## NaV₂O₄ in C2/c, start: r²SCAN+U
G0W0@r2SCAN+U results
conduction band edge spin splitting (G0W0 on r2SCAN+U): 0.52 eV
VBM spin splitting from G0W0 with an r2SCAN+U starting point: 2.95 eV